LiMgTl (P63/mmc, #194)
functional: DFT (r2SCAN)
calculated SOC-corrected band gap: 0.00 eV

ZrAg2Zn (F-43m, #216)
functional: DFT (r2SCAN)
calculated energy gap: 0.00 eV

half-Heusler HfCoSb
functional: r2SCAN+D3
formation energy per atom: -0.72 eV atom⁻¹

stannite Cu2ZnGeS4 (I-42m, #121), Sb-on-Ge substitution
functional: r2SCAN with HSE06 band edges
no-phonon line energy for electron trapping by the defect in charge state +1: 0.90 eV
reorganization energy for electron capture by the q = +1 defect: 0.31 eV
mean phonon energy ħω for electron capture at q = +1: 39 meV
lower bound on the HR factor for electron capture at charge +1: 7.8
classical electron capture barrier for charge state +1: 0.28 eV
luminescence band maximum for radiative capture of an electron by the defect with charge +1: 0.59 eV

Sr2IrN (I-42d, #122)
functional: r2SCAN+rVV10
unscreened plasma energy of the conduction electrons: 4.02 eV
minimum unscreened plasma energy over polarizations: 1.71 eV
energy of the lowest-lying plasmon: 4.52 eV
spectral width of the transmission window above the plasmon: 0.00 eV
plasmonic FOM (−Re ε/Im ε) at 633 nm: 0.21
solar absorptance of an opaque sample: 52 %

wurtzite-stannite Cu2MgSiS4
functional: DFT (r2SCAN)
Frohlich parameter (hole): 0.81
dimensionless Fröhlich coupling strength for conduction electrons: 0.38

Ti4RuAu (P4/mmm, #123)
functional: PET-OMat-S (machine-learned potential)
remark: without LO-TO splitting
highest Γ-point phonon frequency: 319 cm-1

C2H4AlCl4Cu (Pna21, #33)
functional: r2SCAN+rVV10
ΔE(VB1–VB2): 0.00 eV